Simulation summary

Crystal & Space group & System & Theory & Remark & Result \\
\hline
ZrVRu & Imma & - & r2SCAN & - & reflectivity (450 nm) 61 %; reflectivity (550 nm) 61 %; reflectivity (633 nm) 62 %; reflectivity (650 nm) 62 % \\
CsAu₂Br₃ & Cmcm & - & rSCAN & doubtful: it includes the strain energy of another functional's geometry & ΔH_f -0.75 eV atom⁻¹ \\
MoO3 & R3c & - & r2SCAN & - & B_0 34 GPa \\
PdAgGa₄ & Fddd & - & r2SCAN & - & CIELAB lightness 87; CIELAB a* -4; colour coordinate b* 2; C*_ab 4 \\
Sr₂ErGaS₅ & Cmc2₁ & - & r2SCAN & 4f levels left out & hull distance 17 meV/atom; density ρ 4.43 g/cm^3 \\
IrSbP & P21/c & at 300 K & r2SCAN & - & phonon thermal conductivity in the a direction inside one 100 nm grain 12 W/(m·K); phonon thermal conductivity in the b direction inside one 100 nm grain 14 W/(m·K); intragranular κ_lat along the c axis (grain size 100 nm) 13 W/(m·K) \\
Mg₂CdZnSe₄ & I4̄2m & - & r2SCAN and r2SCAN+rVV10 & - & highest linear electro-optical (Pockels) coefficient 1.99 pm/V; max. electro-optic FOM (n³r) 23.8 pm/V; largest electro-optic n³r normalised to the permittivity along the field 2.98 pm/V \\
VMoAs₄ & Cm & - & r2SCAN & metallic, and in good metals electrons carry most of the heat & ratio of bulk modulus to shear modulus 1.40; v_l 5.94 km/s; transverse sound velocity 3.59 km/s; mean sound speed 3.97 km/s; Debye characteristic temperature 463 K; minimum phonon thermal conductivity 1.1 W/(m·K) \\